{"formula": "BaCaAu2In2", "sg": "C2/m", "xc": "r2SCAN", "unit-cell volume [Å³]": 330.9, "number of formula units Z": 2}
{"formula": "Be6Hg2Mg3ZnTe12", "sg": "Cm", "xc": "PBEsol", "unit cell volume (Z = 2) [Å³]": 1301}
{"formula": "F₆FeSc", "sg": "R3̄", "xc": "r2SCAN+U", "unit cell volume (hexagonal axes, 24 atoms) [Å³]": 336.5, "volume per atom [Å³]": 14.02}
{"formula": "F₃NY₂", "sg": "I4̄2d", "xc": "r2SCAN+rVV10", "volume of the conventional unit cell [Å³]": 325.0, "number of atoms in the cell": 24}
{"formula": "BiCaCu", "sg": "P6₃mc", "xc": "PET-OMat-S (machine-learned potential)", "unit cell volume (Z = 2) [Å³]": 146.1}
{"formula": "Al₂HfZn", "sg": "I4/mmm", "xc": "r2SCAN", "cell volume [Å³]": 136.8, "number of formula units Z": 2}
{"formula": "NiO₂", "sg": "P6₃mc", "xc": "PET-OMat-S+D3(BJ) (machine-learned potential)", "volume of the unit cell (Z = 2) [Å³]": 59.91, "volume per atom [Å³]": 9.985}
{"formula": "PRu", "sg": "Pnma", "xc": "r2SCAN", "unit cell volume (8 atoms) [Å³]": 107.6}
{"formula": "CaCo₂SbSi", "sg": "I4mm", "xc": "r2SCAN+rVV10", "volume of the unit cell [Å³]": 168.2, "number of formula units Z": 2, "volume per atom [Å³]": 16.82}
{"formula": "tetradymite-type Sb₂SeTe₂", "xc": "HSEsol", "volume of the conventional unit cell (hexagonal axes) [Å³]": 449.7, "number of formula units Z": 3}
{"formula": "C₂RuSi₃", "sg": "P4̄m2", "xc": "r2SCAN", "conventional cell volume [Å³]": 67.20, "number of formula units Z": 1}
{"formula": "ScZr2", "sg": "Cmcm", "xc": "r2SCAN", "unit-cell volume (Z = 4) [Å³]": 284.3}
{"formula": "F₁₂MnPd₃Rb₄", "sg": "Cmmm", "xc": "PBE+U", "unit cell volume (Z = 2) [Å³]": 651.6}
{"formula": "Cu₃PtSr₂", "sg": "Pmm2", "xc": "r2SCAN", "cell volume V (6 atoms) [Å³]": 133.1}
{"formula": "Fe₂IrNi", "sg": "I4/mmm", "xc": "r2SCAN", "conventional cell volume (8 atoms) [Å³]": 98.56, "volume per atom [Å³]": 12.32}
{"formula": "Al₄CdP₄Se", "sg": "R3m", "xc": "HSE06", "conventional cell volume (hexagonal axes, 30 atoms) [Å³]": 653.4}